r2SCAN run on hexagonal La2O3 (P-3m1, No. 164), N on the O site adjacent to interstitial H (remark: the host may rearrange around N_O–H_i(+2)) finished: transition level above valence band (+2/0) = 0.73 eV